formula, space group, system, theory, remark, average outward relaxation of the first-neighbor shell around the defect [Å], largest host-atom relaxation distance [Å]
tetragonal GaPt3Sr2Si4, P-4m2, "neutral vacancy on the silicon sublattice (site 3 of 3), cell size N_atoms = 30", r²SCAN, -, -0.072, 0.454
HgZnS2, Pm, "neutral Zn-on-Hg antisite (site 3 of 3), 24-atom cell", r²SCAN, -, -0.166, 0.255
Au4FBr3, Cmm2, "neutral F vacancy, 32-atom cell", r²SCAN+D3(BJ), -, -0.222, 0.225
SnSi3CGe3, Pmm2, "neutral C vacancy, 32-atom cell", r²SCAN, -, -0.095, 0.639
Fr2HCl, R-3m, "neutral Fr vacancy, 28-atom cell", r²SCAN, -, 0.298, 0.350
Be2Zn4SeTe5, Cm, "neutral Zn vacancy (site 3 of 4), 36-atom cell", r²SCAN, -, -0.165, 0.268
rhombohedral RuLa2Si, R3m, "neutral vacancy on the ruthenium sublattice, cell size N_atoms = 28", r²SCAN, -, 0.065, 0.201
triclinic AuSbS2, P-1, "neutral antimony on the sulfur site (2-fold site), cell size N_atoms = 32", PBEsol, -, 0.058, 0.478
monoclinic SnAg2Sb, P21/m, "neutral silver on the tin site, cell size N_atoms = 32", r²SCAN, -, -0.049, 0.219
orthorhombic Cu2Sr3Ge3, Cmcm, "neutral vacancy on the strontium sublattice (9-fold site), cell size N_atoms = 32", r²SCAN, "doubtful: the cell, or its vacuum, may be too small for this result", -0.106, 1.509
trigonal Co8MoW2Nb, P3m1, "neutral molybdenum on the tungsten site (next to 12 Co, 1 Mo and 3 W), cell size N_atoms = 36", r²SCAN, -, 0.001, 0.015
triclinic Pd3Se, P1, "neutral vacancy on the selenium sublattice, cell size N_atoms = 32", r²SCAN, -, -0.138, 0.547
tetragonal SnZnAu2Sr, I-4m2, "neutral vacancy on the tin sublattice, cell size N_atoms = 25", r²SCAN, -, -0.103, 0.202
Mg2NiGa8, P4/mmm, "neutral Mg vacancy, 33-atom cell", r²SCAN, -, -0.111, 0.166
Ru2CoAl3, P4/nmm, "neutral Ru-on-Al antisite (8-fold site), 24-atom cell", r²SCAN, -, 0.013, 0.043
trigonal GaPdU, P31m, "neutral vacancy on the palladium sublattice (next to 6 Ga and 3 U), cell size N_atoms = 27", PBEsol, -, -0.094, 0.200